{"formula": "RbCuScCl6", "sg": "C2", "xc": "r²SCAN+rVV10", "theoretical band gap [eV]": 1.21}
{"formula": "Hf2S3", "sg": "Cc", "xc": "DFT-HSE06", "theoretical band gap [eV]": 0.00}
{"formula": "HgGeS", "sg": "P3m1", "xc": "v2-sregTM", "theoretical band gap [eV]": 0.70}
{"formula": "CsZrPS5", "sg": "P-1", "xc": "DFT-HSE06", "theoretical band gap [eV]": 2.72}
{"formula": "RaSrSe2", "sg": "R-3m", "xc": "SOGGA", "theoretical band gap [eV]": 1.90}
{"formula": "Ba2SnS3F2", "sg": "Pnma", "measured": "Ba2SnS3F2 (orthorhombic): band gap = 3.21 eV (powder)", "xc": "DFT-HSE06", "theoretical band gap [eV]": 3.46}
{"formula": "Cu2Si", "sg": "P-62m", "xc": "DFT-HSE06", "theoretical band gap [eV]": 0.00}
{"formula": "CsMoTeO6", "sg": "P312", "xc": "SOGGA", "theoretical band gap [eV]": 0.00}
{"formula": "CaLaON", "sg": "Pbcm", "xc": "DFT-HSE06", "theoretical band gap [eV]": 1.97}
{"formula": "SrSnO3", "sg": "Imma", "case": "shear strain of +6.75% between the [001] and [100] directions", "measured": "SrSnO3 (Pnma): optical gap = 3.88 eV (298 K, direct allowed, undoped sample, UV-visible absorption)", "xc": "LC-ωPBE", "theoretical band gap [eV]": 9.07}
{"formula": "Cs2PdSb2", "sg": "Cmcm", "case": "(010) surface, 7.5 Å film", "xc": "DFT-HSE06", "theoretical band gap [eV]": 1.39}
{"formula": "BaAg2(CO3)2", "sg": "P-3", "xc": "r²SCAN+rVV10", "theoretical band gap [eV]": 2.74}
{"formula": "PbSn3O8", "sg": "P3221", "xc": "DFT-HSE06", "theoretical band gap [eV]": 3.03}
{"formula": "ordered Ga0.5Al0.5P0.5As0.5", "sg": "R3m", "case": "using the InAlPAs cell parameters", "xc": "DFT-HSE06", "theoretical band gap [eV]": 1.42}
{"formula": "BaNd2Ti3O10", "sg": "P21/m", "xc": "HSEsol", "remark": "it relaxed far from the starting structure; 4f levels left out", "theoretical band gap [eV]": 4.02}
{"formula": "Sr4As3", "sg": "Pbam", "xc": "DFT-HSE06", "theoretical band gap [eV]": 1.19}